Simulation summary

[DFT-LDA] ZrTiGe2 (Amm2), +2% biaxial strain in the (001) plane: maximum first-shell Zr–neighbour separation r_max = 3.112 angstrom, strain perpendicular to the (001) plane = -2.733 %